Simulation summary

crystal; space group; observed; theory; result
CaPdZn3; Cmcm; -; DFT-r2SCAN; "energy above the convex hull 60 meV/atom; E_coh 2.53 eV per atom; DOS(EF) 0.41 per eV per atom; band-structure Sommerfeld coefficient γ_band 4.85 mJ/(mol K²); theoretical density 6.10 g/cm^3"
CuPd₉V₂; P4/mmm, No. 123; -; DFT-r2SCAN; "energy above the convex hull 6 meV/atom; E_coh 4.40 eV per atom; DOS(EF) 1.00 per eV per atom; band-structure Sommerfeld coefficient γ_band 28.3 mJ/(mol K²); theoretical density 10.8 g/cm^3"
Co₃SmB₂; P6/mmm, No. 191; -; DFT-r2SCAN; "energy above the convex hull 55 meV/atom; DOS(EF) 0.34 per eV per atom; band-structure Sommerfeld coefficient γ_band 4.80 mJ/(mol K²); theoretical density 8.78 g/cm^3; total magnetization excluding 4f moments 0.00 μB per formula unit"
Ni₃GeB; P6₃/mmc, No. 194; -; DFT-r2SCAN; "energy above the convex hull 97 meV/atom; E_coh 5.01 eV per atom; DOS(EF) 0.37 per eV per atom; band-structure Sommerfeld coefficient γ_band 4.35 mJ/(mol K²); theoretical density 8.26 g/cm^3"
Ga₃AuNa₂; Cm, No. 8; -; DFT-r2SCAN; "energy above the convex hull 1 meV/atom; E_coh 2.65 eV per atom; DOS(EF) 0.25 per eV per atom; band-structure Sommerfeld coefficient γ_band 3.48 mJ/(mol K²); theoretical density 6.15 g/cm^3; ΔHf (incl. SOC) -0.303 eV per atom"
Ca2Rh3Ga5; Ibam; -; DFT-r2SCAN; "energy above the convex hull 1 meV/atom; E_coh 4.19 eV per atom; DOS(EF) 0.53 per eV per atom; band-structure Sommerfeld coefficient γ_band 12.6 mJ/(mol K²); theoretical density 6.81 g/cm^3"
SnCaNa₂Te₄; P2/m, No. 10; -; r2SCAN+rVV10; "energy above the convex hull 64 meV/atom; E_coh 3.18 eV per atom; DOS(EF) 0.22 per eV per atom; band-structure Sommerfeld coefficient γ_band 4.16 mJ/(mol K²); theoretical density 4.80 g/cm^3; ΔHf (incl. SOC) -0.934 eV per atom"
PdZrAs; P6̄2m, No. 189; -; DFT-r2SCAN; "energy above the convex hull 56 meV/atom; E_coh 5.20 eV per atom; DOS(EF) 0.67 per eV per atom; band-structure Sommerfeld coefficient γ_band 4.77 mJ/(mol K²); theoretical density 8.73 g/cm^3"
YPdP; P63/mmc; -; DFT-r2SCAN; "energy above the convex hull 6 meV/atom; E_coh 5.25 eV per atom; DOS(EF) 0.33 per eV per atom; band-structure Sommerfeld coefficient γ_band 2.34 mJ/(mol K²); theoretical density 6.66 g/cm^3"
Y5ZrIn6; C2/m; -; DFT-r2SCAN; "energy above the convex hull 30 meV/atom; E_coh 3.95 eV per atom; DOS(EF) 0.51 per eV per atom; band-structure Sommerfeld coefficient γ_band 14.5 mJ/(mol K²); theoretical density 6.62 g/cm^3"
TbB₂; P6/mmm, No. 191; density = 8.34 g/cm³ (AlB2 type, calculated from lattice constants); DFT-r2SCAN; "energy above the convex hull 17 meV/atom; DOS(EF) 0.30 per eV per atom; band-structure Sommerfeld coefficient γ_band 2.13 mJ/(mol K²); theoretical density 8.13 g/cm^3"
Ga₆Sc₂Ca; P6/mmm, No. 191; -; DFT-r2SCAN; "energy above the convex hull 59 meV/atom; E_coh 3.58 eV per atom; DOS(EF) 0.40 per eV per atom; band-structure Sommerfeld coefficient γ_band 8.55 mJ/(mol K²); theoretical density 5.41 g/cm^3"
IrHCl₆; C2/m, No. 12; -; r2SCAN+rVV10; "energy above the convex hull 40 meV/atom; E_coh 2.78 eV per atom; DOS(EF) 0.48 per eV per atom; band-structure Sommerfeld coefficient γ_band 9.04 mJ/(mol K²); theoretical density 3.91 g/cm^3; ΔHf (incl. SOC) -0.574 eV per atom"
In₄IrSr; Pmma, No. 51; -; DFT-r2SCAN; "energy above the convex hull 0.0 meV/atom; E_coh 3.57 eV per atom; DOS(EF) 0.23 per eV per atom; band-structure Sommerfeld coefficient γ_band 3.30 mJ/(mol K²); theoretical density 8.44 g/cm^3; ΔHf (incl. SOC) -0.478 eV per atom"
Pt₆IrNi; I4/mmm, No. 139; -; DFT-r2SCAN; "energy above the convex hull 34 meV/atom; E_coh 5.75 eV per atom; DOS(EF) 1.13 per eV per atom; band-structure Sommerfeld coefficient γ_band 21.20 mJ/(mol K²); theoretical density 20.11 g/cm^3; ΔHf (incl. SOC) -0.010 eV per atom"
Nb₄TaTi₃; Immm, No. 71; -; DFT-r2SCAN; "energy above the convex hull 44 meV/atom; E_coh 5.93 eV per atom; DOS(EF) 1.38 per eV per atom; band-structure Sommerfeld coefficient γ_band 26.08 mJ/(mol K²); theoretical density 8.15 g/cm^3; ΔHf (incl. SOC) 0.040 eV per atom"